DFT results

When the Ta₂RuAu (001) surface (P4/mmm, tetragonal) is calculated with r²SCAN (remark: on the Ta side of (001), next to Ta), the DFT-r2SCAN energy of side-by-side H₂O dissociation products is -3.31 eV. We ran r²SCAN on the V₂Mn₃Ga (010) surface (Cmmm, orthorhombic) (remark: on the VMn side of (010), next to Mn and V) and found that its DFT-r2SCAN energy of side-by-side H₂O dissociation products is -2.41 eV.